With r2SCAN+rVV10, we obtain for MgO(100) with a TmTl(100) overlayer (remark: this method failed a lab check: work of separation) an ideal work of separation (W<sub>sep</sub>) of 1.05 J/m².

Calculations on CuInSe<sub>2</sub>(110) with an In<sub>2</sub>Se<sub>3</sub>(10-10) overlayer with r2SCAN+rVV10 yield an ideal work of separation (W<sub>sep</sub>) of 0.519 J/m², a shortest interfacial contact distance of 2.40 Å and an interface dipole (ID) of -0.0593 eV.

Calculations on SnSb<sub>2</sub>Te<sub>4</sub>(0001) with a Ge<sub>4</sub>As<sub>2</sub>Te<sub>7</sub>(0001) overlayer with r2SCAN+rVV10 yield an ideal work of separation (W<sub>sep</sub>) of 0.39 J/m² and a shortest interfacial contact distance of 3.61 Å.

With r2SCAN+rVV10, we obtain for Fm-3m Cu(111) on R-3m SrSn2As2(0001) an ideal work of separation (W<sub>sep</sub>) of 1.36 J/m², a shortest interfacial contact distance of 2.71 Å and a ΔΦ (film relative to the substrate) of 1.29 eV.